{"formula": "SrBi2O4", "sg": "C2/m", "case": "300 K", "xc": "r2SCAN+rVV10", "lattice thermal conductivity [W/(m K)]": 2.5, "isotopically pure lattice thermal conductivity [W/(m K)]": 2.5, "lattice thermal conductivity in 100 nm grains [W/(m K)]": 2.0, "lattice thermal diffusivity [mm²/s]": 1.3, "isochoric heat capacity [MJ/(m³ K)]": 1.97, "heat capacity weighted anharmonic linewidth percent of frequency": 4.2}
{"formula": "cubic K2LiAlF6", "case": "300 K", "xc": "r2SCAN", "lattice thermal conductivity [W/(m K)]": 2.7, "isotopically pure lattice thermal conductivity [W/(m K)]": 2.7, "lattice thermal conductivity in 100 nm grains [W/(m K)]": 2.4, "lattice thermal diffusivity [mm²/s]": 0.94, "isochoric heat capacity [MJ/(m³ K)]": 2.91, "heat capacity weighted anharmonic linewidth percent of frequency": 5.1}